face-centered cubic Al by PBE => unit cell volume (4 atoms) 65.87 Å³
NiFeF6 (P2_1/c) by r²SCAN+U => volume of the unit cell 184.8 Å³, number of atoms in the cell 16, volume per atom 11.55 Å³
NbSiC2 (P3m1) by PBE => cell volume 148.9 Å³, number of atoms in the cell 12
Sc6MnNi (Pnma) by r²SCAN => unit-cell volume (32 atoms) 679.0 Å³
Ca2HgF6 (Immm) by LDA => volume of the unit cell 234.6 Å³, number of atoms in the cell 18
CuAl2Se3I (Cm) by SevenNet-0 (machine-learned potential) => conventional cell volume 363.2 Å³, number of formula units Z 2
RhPtNi2 (I-4m2) by MACE-MPA-0 (machine-learned potential) => cell volume (8 atoms) 105.1 Å³
WMn2 (Fd-3m) by optB86b-vdW => volume of the unit cell 291.6 Å³, number of atoms in the cell 24